{"formula": "C₈H₁₉AlCl₂N₂", "sg": "P2₁", "xc": "vdW-DF3-opt2", "remark": "doubtful", "hole mass (harmonic mean over directions) [m_e]": 6.147}
{"formula": "SrZn2GeSi", "sg": "I4mm", "xc": "DFT (r2SCAN)", "resistivity times mean free path along worst axis [×10⁻¹⁶ Ω m²]": 41.5}
{"formula": "Ge4 Nb3 U2", "sg": "Pnma", "xc": "DFT (r2SCAN)", "largest spin moment within a sphere [μB]": 2.21, "mean spin splitting in the top 1 eV of filled states [eV]": 0.013, "mean spin splitting in the bottom 1 eV of empty states [eV]": 0.021, "best other order less best altermagnet [meV per magnetic atom]": 4.7}
{"formula": "Ga3BO6", "sg": "Pnma", "xc": "DFT (r2SCAN)", "shear modulus [GPa]": 96, "Young's modulus [GPa]": 251}